r2SCAN+D4 gives GaTeI (space group P3m1) a layer exfoliation energy of 13.0 meV/Å². r2SCAN+rVV10 gives Ge3S4F4 (space group P-4) a layer exfoliation energy of 17.9 meV/Å². vdW-DF-cx predicts that TeSe2 (space group P-3m1) has a layer exfoliation energy of 25.1 meV/Å². optB86b-vdW gives tetragonal YOBr (space group P4/nmm) a layer exfoliation energy of 19.7 meV/Å². r2SCAN+D4 gives trigonal HfMoO$_4$(TeO$_3$) (space group P3) a layer exfoliation energy of 25.8 meV/Å². r2SCAN+rVV10 predicts that trigonal MnBrCl (space group P3m1) has a layer exfoliation energy of 12.7 meV/Å². r2SCAN+D4 gives 1T-PtS2 (space group P-3m1) a layer exfoliation energy of 19.5 meV/Å². vdW-DF3-opt2 gives rhombohedral La$_2$TeI$_2$ (space group R-3m) a layer exfoliation energy of 14.0 meV/Å². r2SCAN+rVV10 gives triclinic SrPb$_2$(PF$_6$)F$_5$ (space group P1) a layer exfoliation energy of 18.5 meV/Å². r2SCAN+rVV10 predicts that orthorhombic ScO(OH) (space group Cmc2$_1$) has a layer exfoliation energy of 51.3 meV/Å². r2SCAN+rVV10 predicts that monoclinic NbOBrF$_2$ (space group Cm) has a layer exfoliation energy of 11.4 meV/Å² and an electron affinity χ of an isolated single layer of 5.85 eV. vdW-DF3-opt2 predicts that monoclinic NbOBr$_2$Cl (space group C2) has a layer exfoliation energy of 10.2 meV/Å². r2SCAN+rVV10 predicts that 2H-PbI$_2$ has a layer exfoliation energy of 11.2 meV/Å². rev-vdW-DF2 predicts that rhombohedral TlOCl (space group R-3m) has a layer exfoliation energy of 13.4 meV/Å² and an electron affinity χ of an isolated single layer of 7.03 eV. r2SCAN+rVV10 predicts that CuNb4C2S4 (space group P3m1) has a layer exfoliation energy of 25.3 meV/Å², a monolayer ionization potential of 5.90 eV, an isolated-layer net areal moment density m/A of 0 μB per nm², a calculated band gap shift of the free-standing single layer relative to the bulk of 0.00 eV and a vacuum potential step across an isolated monolayer of 0.01 eV. r2SCAN+rVV10 predicts that orthorhombic Li(NH$_3$)Br (space group Pmn2$_1$) has a layer exfoliation energy of 20.9 meV/Å². r2SCAN+rVV10 gives monoclinic Pb$_3$O$_4$ (space group C2/m) a layer exfoliation energy of 40.8 meV/Å². r2SCAN+D4 predicts that rhombohedral LuOCl (space group R-3m) has a layer exfoliation energy of 10.0 meV/Å². vdW-DF3-opt2 predicts that rhombohedral Ac$_2$BiBr$_2$ (space group R-3m) has a layer exfoliation energy of 13.3 meV/Å². r2SCAN+rVV10 gives orthorhombic TaTcO$_4$Cl$_4$ (space group Cmm2) a layer exfoliation energy of 11.7 meV/Å². optB86b-vdW gives monoclinic NbWSeS$_3$ (space group Pm) a layer exfoliation energy of 28.2 meV/Å². r2SCAN+rVV10 gives triclinic CrBrClF (space group P-1) a layer exfoliation energy of 12.0 meV/Å² and an exfoliation energy excluding the vdW contribution of 2.0 meV/Å². r2SCAN+rVV10 gives orthorhombic CoBrCl (space group Pmm2) a layer exfoliation energy of 13.2 meV/Å². r2SCAN+rVV10 gives orthorhombic AgAuTe (space group C222) a layer exfoliation energy of 26.8 meV/Å². r2SCAN+D4 predicts that trigonal Zr(HPO$_3$)$_2$ (space group P-3m1) has a layer exfoliation energy of 15.2 meV/Å², a monolayer ionization potential of 6.92 eV, an isolated-layer net areal moment density m/A of 0 μB per nm², a calculated difference between the minimum direct gap and the fundamental band gap of the freestanding monolayer of 0.00 eV and a calculated band gap shift of the free-standing single layer relative to the bulk of 0.07 eV. r2SCAN+rVV10 gives rhombohedral Ca$_2$Y$_2$Te$_5$ (space group R-3m) a layer exfoliation energy of 15.5 meV/Å². r2SCAN+rVV10 gives GdSI (space group Pmmn) a layer exfoliation energy of 11.4 meV/Å². r2SCAN+rVV10 predicts that tetragonal MgIn$_2$Te$_4$ (space group I-42m) has a layer exfoliation energy of 15.1 meV/Å². r2SCAN+rVV10 predicts that PtTeSe (space group C2/m) has a layer exfoliation energy of 24.0 meV/Å². r2SCAN+rVV10 predicts that BeHF (space group Pmna) has a layer exfoliation energy of 7.9 meV/Å². rev-vdW-DF2 predicts that orthorhombic ZrO(CN$_2$) (space group Imm2) has a layer exfoliation energy of 12.4 meV/Å². optB86b-vdW gives rhombohedral TeI (space group R-3m) a layer exfoliation energy of 19.7 meV/Å².